Computed values

formula	symmetry	theory	result
orthorhombic VCoNi	Cmcm	DFT (r2SCAN)	free-carrier plasma energy without interband screening 2.44 eV; minimum Drude plasma frequency over polarization directions 1.16 eV; lowest plasmon energy ħω_pl 14.97 eV; solar absorptance of an opaque sample 37 %; luminous transmittance T_lum for a 10 nm thin film 9 %; spectral width of the hyperbolic regime 0.00 eV
Mg3Pd3Au2	Pmmm	DFT (r2SCAN)	free-carrier plasma energy without interband screening 5.56 eV; minimum Drude plasma frequency over polarization directions 4.98 eV; plasmonic quality factor −ε1/ε2 at 633 nm 0.73; solar absorptance of an opaque sample 32 %; luminous transmittance T_lum for a 10 nm thin film 29 %; spectral width of the hyperbolic regime 0.00 eV
cubic HfTiV₄	F4̄3m	DFT (r2SCAN)	free-carrier plasma energy without interband screening 2.05 eV; minimum Drude plasma frequency over polarization directions 1.55 eV; lowest plasmon energy ħω_pl 9.37 eV; plasmonic quality factor −ε1/ε2 at 633 nm 0.02; solar absorptance of an opaque sample 39 %; luminous transmittance T_lum for a 10 nm thin film 16 %
ScSe5	Cmcm	r²SCAN+rVV10	free-carrier plasma energy without interband screening 3.87 eV; minimum Drude plasma frequency over polarization directions 0.24 eV; lowest plasmon energy ħω_pl 3.57 eV; photon-energy span of the clear window above the plasmon 0.00 eV; plasmonic quality factor −ε1/ε2 at 633 nm 0.30; solar absorptance of an opaque sample 53 %
Ta2VRh	Ama2	DFT (r2SCAN)	free-carrier plasma energy without interband screening 3.52 eV; lowest plasmon energy ħω_pl 10.68 eV; plasmonic quality factor −ε1/ε2 at 633 nm 0.10; solar absorptance of an opaque sample 34 %; luminous transmittance T_lum for a 10 nm thin film 11 %; spectral width of the hyperbolic regime 0.00 eV
orthorhombic Hf₃RhO	Cmcm	DFT (r2SCAN)	free-carrier plasma energy without interband screening 3.60 eV; minimum Drude plasma frequency over polarization directions 2.76 eV; lowest plasmon energy ħω_pl 14.48 eV; solar absorptance of an opaque sample 45 %; luminous transmittance T_lum for a 10 nm thin film 28 %; spectral width of the hyperbolic regime 0.00 eV
cubic Sc₄Pt₇Ga₆	Im3̄m	DFT (r2SCAN)	free-carrier plasma energy without interband screening 2.95 eV; lowest plasmon energy ħω_pl 14.71 eV; solar absorptance of an opaque sample 48 %; luminous transmittance T_lum for a 10 nm thin film 25 %; average interband contribution to Im(ε) in the 800–2500 nm range 23
tetragonal La₅AlTe₄	I4/m	r²SCAN+rVV10	free-carrier plasma energy without interband screening 2.89 eV; minimum Drude plasma frequency over polarization directions 2.72 eV; lowest plasmon energy ħω_pl 10.58 eV; solar absorptance of an opaque sample 61 %; luminous transmittance T_lum for a 10 nm thin film 55 %; spectral width of the hyperbolic regime 0.00 eV
CeMgPt	P-62m	DFT (r2SCAN)	free-carrier plasma energy without interband screening 2.85 eV; minimum Drude plasma frequency over polarization directions 2.55 eV; plasmonic quality factor −ε1/ε2 at 633 nm 0.34; solar absorptance of an opaque sample 41 %; luminous transmittance T_lum for a 10 nm thin film 31 %; average interband contribution to Im(ε) in the 800–2500 nm range 38
BaAu2Ga5	C2/m	DFT (r2SCAN)	free-carrier plasma energy without interband screening 4.71 eV; minimum Drude plasma frequency over polarization directions 4.28 eV; lowest plasmon energy ħω_pl 12.71 eV; plasmonic quality factor −ε1/ε2 at 633 nm 0.30; solar absorptance of an opaque sample 33 %; luminous transmittance T_lum for a 10 nm thin film 16 %
orthorhombic Sc₂Zn₇	Cmcm	DFT (r2SCAN)	free-carrier plasma energy without interband screening 3.09 eV; minimum Drude plasma frequency over polarization directions 2.97 eV; lowest plasmon energy ħω_pl 13.10 eV; plasmonic quality factor −ε1/ε2 at 633 nm 0.20; solar absorptance of an opaque sample 37 %; luminous transmittance T_lum for a 10 nm thin film 18 %
La3Ge3Si	Imm2	DFT (r2SCAN)	free-carrier plasma energy without interband screening 2.81 eV; minimum Drude plasma frequency over polarization directions 2.11 eV; lowest plasmon energy ħω_pl 13.47 eV; solar absorptance of an opaque sample 49 %; luminous transmittance T_lum for a 10 nm thin film 33 %; spectral width of the hyperbolic regime 0.00 eV
tetragonal CaSc₂Ga₉	P4/mmm	DFT (r2SCAN)	free-carrier plasma energy without interband screening 6.25 eV; lowest plasmon energy ħω_pl 14.20 eV; plasmonic quality factor −ε1/ε2 at 633 nm 0.55; solar absorptance of an opaque sample 27 %; luminous transmittance T_lum for a 10 nm thin film 12 %; spectral width of the hyperbolic regime 0.00 eV
orthorhombic Zr₃Ga₅	Cmcm	DFT (r2SCAN)	free-carrier plasma energy without interband screening 3.17 eV; minimum Drude plasma frequency over polarization directions 2.90 eV; lowest plasmon energy ħω_pl 15.61 eV; solar absorptance of an opaque sample 46 %; luminous transmittance T_lum for a 10 nm thin film 23 %; spectral width of the hyperbolic regime 0.00 eV
Hf2MoB2	Immm	DFT (r2SCAN)	free-carrier plasma energy without interband screening 5.03 eV; minimum Drude plasma frequency over polarization directions 4.80 eV; lowest plasmon energy ħω_pl 21.36 eV; plasmonic quality factor −ε1/ε2 at 633 nm 0.05; solar absorptance of an opaque sample 39 %; luminous transmittance T_lum for a 10 nm thin film 23 %
V4Cr	R-3m	DFT (r2SCAN)	free-carrier plasma energy without interband screening 5.46 eV; minimum Drude plasma frequency over polarization directions 5.22 eV; lowest plasmon energy ħω_pl 10.55 eV; solar absorptance of an opaque sample 37 %; luminous transmittance T_lum for a 10 nm thin film 18 %; spectral width of the hyperbolic regime 0.00 eV
cubic Cs₂RbZnF₆	Fm3̄m	DFT (r2SCAN)	free-carrier plasma energy without interband screening 1.14 eV; lowest plasmon energy ħω_pl 0.78 eV; photon-energy span of the clear window above the plasmon 0.37 eV; solar absorptance of an opaque sample 89 %; luminous transmittance T_lum for a 10 nm thin film 95 %; average interband contribution to Im(ε) in the 800–2500 nm range 0.46
hexagonal WRu₃	P6̄m2	DFT (r2SCAN)	free-carrier plasma energy without interband screening 6.99 eV; minimum Drude plasma frequency over polarization directions 6.46 eV; lowest plasmon energy ħω_pl 10.90 eV; plasmonic quality factor −ε1/ε2 at 633 nm 0.16; solar absorptance of an opaque sample 30 %; luminous transmittance T_lum for a 10 nm thin film 8 %
cubic CaYAgGe	F4̄3m	DFT (r2SCAN)	free-carrier plasma energy without interband screening 3.82 eV; lowest plasmon energy ħω_pl 12.17 eV; solar absorptance of an opaque sample 47 %; luminous transmittance T_lum for a 10 nm thin film 29 %; average interband contribution to Im(ε) in the 800–2500 nm range 17
orthorhombic CuAg₂Zn₃	Cmmm	DFT (r2SCAN)	free-carrier plasma energy without interband screening 8.02 eV; minimum Drude plasma frequency over polarization directions 7.21 eV; lowest plasmon energy ħω_pl 11.18 eV; plasmonic quality factor −ε1/ε2 at 633 nm 3.5; solar absorptance of an opaque sample 19 %; luminous transmittance T_lum for a 10 nm thin film 46 %
ZnGa8	I4/mmm	DFT (r2SCAN)	free-carrier plasma energy without interband screening 11.69 eV; minimum Drude plasma frequency over polarization directions 10.78 eV; lowest plasmon energy ħω_pl 13.56 eV; plasmonic quality factor −ε1/ε2 at 633 nm 3.0; solar absorptance of an opaque sample 7 %; luminous transmittance T_lum for a 10 nm thin film 11 %
tetragonal CeCoGe₃	I4mm	DFT (r2SCAN)	free-carrier plasma energy without interband screening 2.35 eV; minimum Drude plasma frequency over polarization directions 2.11 eV; lowest plasmon energy ħω_pl 16.21 eV; solar absorptance of an opaque sample 44 %; luminous transmittance T_lum for a 10 nm thin film 17 %; spectral width of the hyperbolic regime 0.00 eV
cubic Pd₂HfIn	Fm3̄m	DFT (r2SCAN)	free-carrier plasma energy without interband screening 4.59 eV; lowest plasmon energy ħω_pl 13.08 eV; plasmonic quality factor −ε1/ε2 at 633 nm 0.41; solar absorptance of an opaque sample 44 %; luminous transmittance T_lum for a 10 nm thin film 49 %; average interband contribution to Im(ε) in the 800–2500 nm range 32
tetragonal Ta₄Rh₅Zn	P4/mmm	DFT (r2SCAN)	free-carrier plasma energy without interband screening 6.23 eV; minimum Drude plasma frequency over polarization directions 5.42 eV; lowest plasmon energy ħω_pl 14.38 eV; solar absorptance of an opaque sample 37 %; luminous transmittance T_lum for a 10 nm thin film 17 %; spectral width of the hyperbolic regime 0.00 eV